First-principles data

| Crystal | Symmetry | Theory | Result |
|---|---|---|---|
| RbLiUTe₃ | No. 11 | r²SCAN+rVV10 | energy above hull (E_hull) 27 meV atom⁻¹; cohesive energy 3.82 eV/atom; density of states at the Fermi level 0.52 per eV per atom; γ_bare 7.38 mJ/(mol K²); D_calc 5.50 g/cm³; formation enthalpy with spin-orbit coupling -1.158 eV/atom |
| TaW₂B₄ | No. 71 | r2SCAN meta-GGA | energy above hull (E_hull) 29 meV atom⁻¹; cohesive energy 7.46 eV/atom; density of states at the Fermi level 0.29 per eV per atom; γ_bare 4.83 mJ/(mol K²); D_calc 14.32 g/cm³; formation enthalpy with spin-orbit coupling -0.491 eV/atom |
| Cu₂HfGa | No. 225 | r2SCAN meta-GGA | energy above hull (E_hull) 72 meV atom⁻¹; cohesive energy 4.53 eV/atom; density of states at the Fermi level 0.27 per eV per atom; γ_bare 2.52 mJ/(mol K²); D_calc 10.77 g/cm³; formation enthalpy with spin-orbit coupling -0.276 eV/atom |
| Ba2AgAu3As4 | P-4m2 | r2SCAN meta-GGA | energy above hull (E_hull) 60 meV atom⁻¹; cohesive energy 3.49 eV/atom; density of states at the Fermi level 0.41 per eV per atom; γ_bare 9.6 mJ/(mol K²); D_calc 9.09 g/cm³; formation enthalpy with spin-orbit coupling -0.632 eV/atom |
| CaLaMg₂Au₄ | No. 123 | r2SCAN meta-GGA | energy above hull (E_hull) 67 meV atom⁻¹; cohesive energy 3.59 eV/atom; density of states at the Fermi level 0.58 per eV per atom; γ_bare 11.04 mJ/(mol K²); D_calc 9.62 g/cm³; formation enthalpy with spin-orbit coupling -0.707 eV/atom |
| FePdPt6 | P4/mmm | r2SCAN meta-GGA | energy above hull (E_hull) 0.0 meV atom⁻¹; cohesive energy 5.54 eV/atom; density of states at the Fermi level 0.92 per eV per atom; γ_bare 17.36 mJ/(mol K²); D_calc 18.56 g/cm³; formation enthalpy with spin-orbit coupling -0.174 eV/atom |
| BaLa4Mg5 | P4/mmm | r2SCAN meta-GGA | energy above hull (E_hull) 16 meV atom⁻¹; cohesive energy 2.74 eV/atom; density of states at the Fermi level 0.93 per eV per atom; γ_bare 21.9 mJ/(mol K²); D_calc 4.05 g/cm³ |
| LaAu3Si | I4mm | r2SCAN meta-GGA | energy above hull (E_hull) 2 meV atom⁻¹; cohesive energy 4.45 eV/atom; density of states at the Fermi level 0.49 per eV per atom; γ_bare 5.80 mJ/(mol K²); D_calc 12 g/cm³; formation enthalpy with spin-orbit coupling -0.704 eV/atom |
| Pd₂GeSi | No. 31 | r2SCAN meta-GGA | energy above hull (E_hull) 52 meV atom⁻¹; cohesive energy 4.65 eV/atom; density of states at the Fermi level 0.25 per eV per atom; γ_bare 2.36 mJ/(mol K²); D_calc 8.43 g/cm³ |
| ScZr₂Ni₂ | No. 127 | r2SCAN meta-GGA | energy above hull (E_hull) 56 meV atom⁻¹; cohesive energy 5.28 eV/atom; density of states at the Fermi level 0.89 per eV per atom; γ_bare 10.50 mJ/(mol K²); D_calc 6.48 g/cm³ |
| SrLaRh | No. 166 | r²SCAN+rVV10 | energy above hull (E_hull) 127 meV atom⁻¹; cohesive energy 4.39 eV/atom; density of states at the Fermi level 0.46 per eV per atom; γ_bare 3.27 mJ/(mol K²); D_calc 5.28 g/cm³ |
| Zr3Cu2Al4 | C2/m | r2SCAN meta-GGA | energy above hull (E_hull) 54 meV atom⁻¹; cohesive energy 4.84 eV/atom; density of states at the Fermi level 0.45 per eV per atom; γ_bare 9.63 mJ/(mol K²); D_calc 5.46 g/cm³ |
| Ti10Ge7 | P-31m | r2SCAN meta-GGA | energy above hull (E_hull) 5 meV atom⁻¹; cohesive energy 5.09 eV/atom; density of states at the Fermi level 0.52 per eV per atom; γ_bare 20.6 mJ/(mol K²); D_calc 6.05 g/cm³ |
| Ba₂BSe₄ | No. 11 | r²SCAN+rVV10 | energy above hull (E_hull) 80 meV atom⁻¹; cohesive energy 4.50 eV/atom; density of states at the Fermi level 0.09 per eV per atom; γ_bare 1.40 mJ/(mol K²); D_calc 5.20 g/cm³ |
| Ba₂SrAg | No. 63 | r2SCAN meta-GGA | energy above hull (E_hull) 26 meV atom⁻¹; cohesive energy 2.31 eV/atom; density of states at the Fermi level 0.99 per eV per atom; γ_bare 9.36 mJ/(mol K²); D_calc 4.08 g/cm³ |
| Ni₃Cu₂Zn₃ | No. 71 | r2SCAN meta-GGA | energy above hull (E_hull) 32 meV atom⁻¹; cohesive energy 3.43 eV/atom; density of states at the Fermi level 0.32 per eV per atom; γ_bare 6.08 mJ/(mol K²); D_calc 8.97 g/cm³ |